First-principles data

At the r²SCAN level, the (2-1-14) surface of murchisite (Cr5S6) in P-31c (ending in 3 S over 5 Cr) shows a work function of 4.58 eV.
At the r²SCAN level, Zr₂Co₄Ga₃ in Cmce shows a nearest neighbours (Co–Ga) of 2.40 Å and a nearest neighbours (Zr–Co) of 2.74 Å.
At the r²SCAN level, VSe in P6₃/mmc ((0001) biaxial strain, ε∥ = -2.4%, ε⊥ = 0) (remark: not the ground state) shows a lowest optical phonon at the zone centre (negative if imaginary) of 165.8 cm⁻¹.
According to DD-RSH-CAM, In replacing Cd (In_Cd) in Cu₂CdGeSe₂S₂ in Fmm2 has a transition level above valence band (+1/0) of 1.58 eV and a transition level below conduction band (+1/0) of 0.01 eV.
At the r²SCAN+rVV10 with HSE06 band edges level, an anti-ThCr2Si2-type La₂BiO₂(101) contact on cubic GaP(100) (remark: this method failed a lab check: a barrier's change between two metals on one substrate) shows an electron barrier of 1.86 eV and a hole barrier of 0.35 eV.
According to HSE06, SnPb₃O₄ in I4mm has a formation energy of -1.11 eV per atom.
According to band alignment in G0W0 (on r²SCAN's bands), ordered Cd₀.₂₅Zn₀.₇₅Se(110) in I4̄2m has a surface ionisation energy by G0W0 of 6.85 eV and a surface electron affinity by G0W0 at the most stable face of 4.44 eV.
At the r²SCAN+rVV10 level, PbZrO3 in R-3 (at 300 K) shows a lattice thermal conductivity within one 100 nm grain (a) of 4.3 W/(m K), a lattice thermal conductivity within one 100 nm grain (b) of 4.3 W/(m K) and a lattice thermal conductivity within one 100 nm grain (c) of 1.1 W/(m K).
According to r²SCAN, FeCoNi3 in Cmcm has a volume of 10.8 Å³ per atom.
At the GW (G₀W₀@PBEsol) level, ordered TlBr₀.₈I₀.₂ in C2/m ((001) biaxial strain, ε = -1.5%) shows a computed band gap of 2.83 eV.
According to r²SCAN, MnAu₆ in P4/mmm has a states at the Fermi level of 0.31 per eV per atom.
At the r²SCAN level, In₂SiO₅ in Pbcm shows a volume of 14.5 Å³ per atom.
According to r²SCAN, Hf₂TiNi₄Si₄ in Immm has an elastic constant (C44) of 113 GPa, an elastic constant (C55) of 111 GPa and an elastic constant (C66) of 136 GPa.
According to r²SCAN+rVV10, amorphous Zr65Ba19Ti16 oxide (remark: a learned potential made the glass) has a density of 5.196 g/cm³, a Young's modulus of 102.970 GPa, a mean coordination of the cations of 6.599, a mean bond length of 2.266 Å and a formation energy of -3.565 eV/atom.
According to MACE-MPA-0 (machine-learned potential), ScZrIn in I4mm (remark: doubtful: it relaxed to a cell whose proportions differ from the given one's by over 8%) has a volume of 22.8 Å³ per atom.
At the PET-OMat-S (machine-learned potential) level, FeNi2Ga in P4/mmm shows a volume of 11.7 Å³ per atom.